With r²SCAN, we obtain for MgPt₅Si (space group #123) a net magnetic moment of 0.00 μB/atom. With r2SCAN+rVV10, we obtain for IrSbSe (space group Pca21) a net magnetic moment of 0.00 μB/atom. Calculations on PdPtGa (space group #62) with r²SCAN yield a density of 13.89 g/cm³, an energy above competing phases of -19 meV/atom, a cohesive energy of 4.85 eV/atom and a states at Fermi level of 0.41 per eV per atom. With r²SCAN, we obtain for RbCu₂O₂F (space group #109) a spin polarisation of a current along its best direction of 0.0 %, a largest altermagnetic splitting of 0.00 eV, a mean altermagnetic splitting of 0.000 eV and a lead of the best altermagnetic order over the best other of -23.7 meV per magnetic atom. Calculations on Ru₃GaSiP (space group #19) with r2SCAN with spin-orbit coupling yield a spin splitting at the valence edge in r2SCAN of 3 meV, a Rashba coefficient of the valence edge in r2SCAN of 0.12 eV Å, a share of the valence edge's spins on one axis in r2SCAN of 100 %, an overall share of the valence edge's spins on one axis in r2SCAN of 100 % and a spin splitting at the conduction edge in r2SCAN of 43 meV. With PBEsol, we obtain for UPt₂Ge₂ (space group #129) a density of 14.21 g/cm³ and a states at Fermi level of 2.19 per eV per atom. With r2SCAN+rVV10, we obtain for Tl₂BeTe₂ (space group #115) a density of 7.72 g/cm³, an energy above competing phases of 119 meV/atom, a cohesive energy of 2.98 eV/atom and a states at Fermi level of 0.09 per eV per atom. With r²SCAN, we obtain for Hg₂Cd (space group #191) (wavelength: 708, thickness: 10) a least plasma energy over polarisations of 6.32 eV, a reflectance at 708 nm of 57 %, a plasmonic quality −ε1/ε2 at 708 nm of 0.57, a lightness L* of 86, a redness a* of -4 and a yellowness b* of -4. Calculations on RuPo2 (space group Pbcn) (temperature: 300) with Boltzmann equation in PET-MAD, on a structure that the potential relaxed and DFT didn't yield a mean lattice thermal conductivity at 300 K by the Boltzmann equation in a learned potential of 6.78 W/(m K), a lattice thermal conductivity in its best direction at 300 K by the Boltzmann equation in a learned potential of 7.46 W/(m K), a lattice thermal conductivity in its worst direction at 300 K by the Boltzmann equation in a learned potential of 5.95 W/(m K), a ratio of the best direction's lattice thermal conductivity to the worst's at 300 K by the Boltzmann equation in a learned potential of 1.25, a mean lattice thermal conductivity with one isotope of each element at 300 K by the Boltzmann equation in a learned potential of 6.81 W/(m K) and a mean width of the phonons, as a share of their frequency, at 300 K by the Boltzmann equation in a learned potential of 0.5 %. With PBEsol, we obtain for antiperovskite Ca3BiN (space group Pm-3m) a calculated least direct gap of 0.31 eV. With r²SCAN, we obtain for Ta₂OsIr (space group #139) a density of 19.35 g/cm³, a cohesive energy of 8.23 eV/atom and a states at Fermi level of 0.93 per eV per atom. Calculations on cubic zirconium oxide with r2SCAN+rVV10 yield a net magnetic moment of 0.00 μB/atom. With PBEsol, we obtain for ZnCu (space group #51) an electron-phonon coupling constant λ of 0.261 and an electrons' mean free path at 300 K of 20.99 nm. Calculations on YBiO₂I₂ (space group #99) (gap: HSE06, wavelength: 775, thickness: 500) with r²SCAN yield a calculated Kane energy of the transition across the least direct gap of 5.12 eV. With r2SCAN+rVV10 with independent particles and r2SCAN+rVV10's gap, we obtain for Mg₃ONBr (space group #160) an electronic permittivity by independent particles of 4.21 and a spread of the onset of absorption between polarisations of 1.19 eV. Calculations on B11 TiAu (space group #129) with vdW-DF-C09 yield a calculated band gap of 0.00 eV. Calculations on ZrSnO4 (space group Pmn21) with HSE06 yield a calculated least direct gap of 4.09 eV. Calculations on strontium metaniobate (space group #4) with r²SCAN yield a net magnetic moment of 0.00 μB/atom. Calculations on a freestanding sheet of MoTeSe (space group #12) (2-layer) with LDA yield a cleavage energy of 0.22 J/m2. Calculations on TiHfCAs (space group P4/mmm) with r²SCAN yield a calculated band gap of 0.00 eV. With r2SCAN+rVV10, we obtain for Ga7As5Se2I2 (space group Imm2) a volume of 25.7 Å³/atom. With r²SCAN, we obtain for RbSrBi (space group #194) a density of 5.42 g/cm³, an energy above competing phases of 48 meV/atom and a cohesive energy of 2.44 eV/atom. With GLLB-SC, we obtain for marcasite-type ruthenium diarsenide (-0.75% (100) biaxial strain) a calculated smallest direct gap of 1.066 eV. Calculations on Cd2MnOsO6 (space group P21/m) with r²SCAN yield a density of 8.36 g/cm³, an energy above competing phases of 69 meV/atom and a cohesive energy of 4.46 eV/atom.